Calculated properties

Ir1 S4 (space group P2_1/c, monoclinic); r2SCAN+rVV10; √⟨u²⟩ per Cartesian component for Ir at 298 K: 0.084 Å; √⟨u²⟩ per Cartesian component for S at 298 K: 0.095 Å
Hf1 N5 Ti4 (space group I4/mmm, tetragonal); DFT-PBEsol; bulk elastic modulus: 289 GPa
Ge5 N8 Sn1 (space group Pm, monoclinic); HSEsol+SOC; V/N: 12.7 Å^3/atom
Ag2 Al3 Y3 (space group Cmcm, orthorhombic); DFT (r2SCAN); Y 4d orbital occupancy per atom: 2.0; Y 4d-band center vs. EF (occupied states): -1.77 eV; Ag 4d orbital occupancy per atom: 9.7; Ag 4d-band center vs. EF (occupied states): -5.41 eV; Al 3p orbital occupancy per atom: 2.6; Al 3p-band center vs. EF (occupied states): -1.97 eV
Cu2 Mg1 O4 (space group I4_1/amd, tetragonal); DFT (r2SCAN); energy above hull (E_hull): 46 meV/atom; E_coh: 4.23 eV atom⁻¹; crystallographic density Dx: 4.55 g/cm^3
In1 Rb1 S2 (space group C2/c, monoclinic); G₀W₀@r2SCAN; minimum direct gap from r²SCAN-based G₀W₀: 3.95 eV; difference between the direct and fundamental band gaps (G0W0 from r2SCAN): 0.00 eV
K1 Pt1 Rb1 Se2 (space group Imm2, orthorhombic); r2SCAN+rVV10; me* along a: 0.34 mₑ; electron m* (∥ b): 0.52 mₑ; electron m* (∥ c): 12 mₑ
ZnIn2TeS3 (space group P2/m); r2SCAN+rVV10; shortest Zn–S distance: 2.33 Å; shortest In–S distance: 2.42 Å; shortest Zn–Te distance: 2.64 Å
amorphous Si81K13Ti6 oxide; r2SCAN+rVV10 (remark: a learned potential made the glass; the cells have voids); harmonic specific heat at 500 K: 0.936 J/(g K); harmonic specific heat at 600 K: 0.994 J/(g K)
In3Zr3TiSe8 (space group R-3m); r2SCAN+rVV10; net magnetic moment μ: 0.00 μB/atom
Ca3Cu2Zn2As4 (space group P-3m1), holes; HSE06+SOC; (PF/τ)_max (300 K): 4.1 ×10¹⁰ W/(m K² s); (PF/τ)_max (600 K): 12 ×10¹⁰ W/(m K² s); (PF/τ)_max (900 K): 19 ×10¹⁰ W/(m K² s)
Pt3 Ru3 V2 (space group Pmmm, orthorhombic); DFT (r2SCAN); shear modulus G: 182 GPa; E-modulus: 453 GPa; lateral contraction ratio ν: 0.24; crystallographic density Dx: 14.8 g/cm^3; hydrostatic bulk modulus: 296 GPa; Ranganathan–Ostoja-Starzewski anisotropy index: 0.39